Calculated properties

We ran HISS on Ta2TiW3Mo10 (space group #47) and found that its density of states within about 0.4 eV of the Fermi energy is 0.372 states/eV per atom. We ran PBEsol+SOC on MgCdCo2Ni2In2 (space group P-4m2) (1 + 1 superlattice) and found that its density of states within about 0.4 eV of the Fermi energy is 0.731 states/eV per atom, its maximum site-projected spin moment is 0.411 Bohr magnetons and its maximum magnitude of the site-projected orbital moment is 0.041 Bohr magnetons. When ruthenium replacing germanium (Ru_Ge) in L21 FeCo2Ge (1 out of 8) is calculated with DFT-PBEsol, the density of states within about 0.4 eV of the Fermi energy is 0.926 states/eV per atom, the degree of spin polarisation around EF is -47.96 %, the net spin magnetic moment per cell is 41.45 Bohr magnetons and the maximum site-projected spin moment is 2.754 Bohr magnetons. We ran HSEsol on Fe6Mg2SnPb3 (space group #44) (under 9 GPa pressure) and found that its density of states within about 0.4 eV of the Fermi energy is 0.395 states/eV per atom, its degree of spin polarisation around EF is -42.38 % and its maximum site-projected spin moment is 2.778 Bohr magnetons. We ran DFT-r2SCAN on Ba3PtAu2As3 (space group R32) and found that its density of states within about 0.4 eV of the Fermi energy is 0.233 states/eV per atom, its Γ-point frequency of the computational cell's topmost phonon branch is 199.5 cm-1 and its enthalpy of mixing ΔH_mix from the P-6m2 end members BaAuAs and BaPtAs is -10.98 meV per atom. We ran DFT-PBEsol on zirconium replacing niobium (Zr_Nb) in TaNbMoP3 (space group #38) (1 out of 5) and found that its density of states within about 0.4 eV of the Fermi energy is 0.284 states/eV per atom. When LaVNiP2 (space group #119) is calculated with DFT-PBEsol, the density of states within about 0.4 eV of the Fermi energy is 0.779 states/eV per atom, the degree of spin polarisation around EF is 5.73 % and the maximum site-projected spin moment is 0.872 Bohr magnetons. We ran DFT-r2SCAN on WAu4 (space group #87) and found that its density of states within about 0.4 eV of the Fermi energy is 0.802 states/eV per atom. We ran WC on BaCa2Mg (space group #99) and found that its density of states within about 0.4 eV of the Fermi energy is 1.164 states/eV per atom. When Y2Pd5PtSi (space group #8) is calculated with SOGGA11, the density of states within about 0.4 eV of the Fermi energy is 0.333 states/eV per atom. We ran DFT-PBEsol on AgGeSiP3 (space group #1) and found that its density of states within about 0.4 eV of the Fermi energy is 0.148 states/eV per atom. We ran r2SCAN-L on Sc5Rh2Au (space group #69) and found that its density of states within about 0.4 eV of the Fermi energy is 0.937 states/eV per atom. We ran DFT-PBEsol on MnCo2Ni2 (space group #12) and found that its density of states within about 0.4 eV of the Fermi energy is 1.542 states/eV per atom, its degree of spin polarisation around EF is -2.18 %, its Hill-averaged shear modulus GH is 101.0 GPa, its E_Hill is 241.9 GPa, its Γ-point frequency of the computational cell's topmost phonon branch is 280.6 cm-1 and its maximum site-projected spin moment is 2.135 Bohr magnetons. We ran DFT-r2SCAN on In3B5P6As2 (space group #160) and found that its density of states within about 0.4 eV of the Fermi energy is 0.199 states/eV per atom. We ran DFT-r2SCAN on Na substituting for Ta in TaPd (space group P4/nmm) (1 in 16) and found that its density of states within about 0.4 eV of the Fermi energy is 0.447 states/eV per atom. When S substituting for Te in Zr3Te (space group P4/mmm) (1 in 8) is calculated with v2-sregTM, the density of states within about 0.4 eV of the Fermi energy is 0.904 states/eV per atom.